r²SCAN+rVV10 gives ScInS₃ in Cmc2₁ a minimum eigenvalue of the hole effective-mass tensor of 0.35 mₑ, a mh* along the heaviest direction of 1.54 mₑ, an abs(Ev↑ − Ev↓) of 0.00 eV and a splitting between the top two valence bands at the VBM of 0.34 eV.
r²SCAN shifted to the HSE06 gap gives ordered PbZr₀.₂Ti₀.₈O₃ in Cmm2 a direct-transition absorption onset at α = 1 × 10⁴ cm⁻¹ of 4.12 eV, a computed blueshift of the absorption onset from the bandgap of 0.91 eV, a direct-transition absorption onset at α = 10 × 10⁴ cm⁻¹ of 4.66 eV, a direct optical absorption coefficient α at λ = 589 nm of 0.00 per μm and an ideal solar conversion efficiency of a 0.5 micron thick PV cell without phonon-assisted absorption of 0.0 %.
r²SCAN with HSE06 band edges predicts that a tungsten interstitial in ZnWN₂ in P6₃/mmc (Δμ from equilibrium with the host's decomposition products) (remark: further charges may be stable) has a formation energy at the VBM for charge state +2 of 8.20 eV, a formation energy at the VBM for charge state +1 of 8.75 eV and a formation energy at the VBM for charge state 0 of 9.55 eV.
DFT (r2SCAN) gives Y₂Ni₄Ga₃Sn in P-4m2 a resistivity–mean free path product along the worst axis of 20.2 ×10⁻¹⁶ Ω m² and a spin polarisation of the current of 13 %.
r²SCAN with HSE06 band edges gives a sodium-on-strontium substitution in SrNiF₆ in R-3m (remark: further charges may be stable) an unpaired-electron count n_unp at a net charge of 0 of 1 and an unpaired-electron count n_unp at a net charge of -1 of 0.00.
r²SCAN+rVV10 gives Sr₂Ga in C2/m a logarithmic derivative of the magnetic moment with respect to volume of -0.91 and a B of 19.8 GPa.
DFT (r2SCAN) gives La₂Al₄O₉ in Pbam a cell volume per atom of 12.1 Å³/atom.
DFT (r2SCAN) gives Ge₉Sn₅ in R3m (remark: metallic, and in good metals electrons carry most of the heat; the lattice part leaves out scattering by electrons, so may be too high) a lowest optical phonon frequency at Γ (imaginary shown as negative) of 29.47 cm⁻¹, a Tr(κL)/3 at 300 K of 20.34 W m⁻¹ K⁻¹, a κL perpendicular to c at 300 K of 22.32 W m⁻¹ K⁻¹ and a lattice thermal conductivity (κxx + κyy + κzz)/3 at 300 K with one isotope per element of 22.01 W m⁻¹ K⁻¹.
DFT (r2SCAN) predicts that Pa₄H₁₅ in I-43d has a plasma energy of 0.59 eV, an RMS Fermi velocity of 0.77 ×10⁵ m/s, a bulk resistivity × electron mean free path of 128 ×10⁻¹⁶ Ω m² and a spin polarisation of the current of 100 %.
DFT (r2SCAN) gives CuZnP₂O₇ in P-1 a hull distance of 10 meV/atom, an atomization energy per atom of 4.90 eV atom⁻¹ and a mass density of 4.09 g/cc.
r²SCAN+rVV10 gives Mo3S7 in P-1 a mass density of 4.44 g/cc, a ΔE vs. competing phases of 10 meV/atom and an atomization energy per atom of 4.84 eV atom⁻¹.
DFT (r2SCAN) gives Ta₄NbMo in C2/m a DOS(EF) of 1.08 per eV per atom.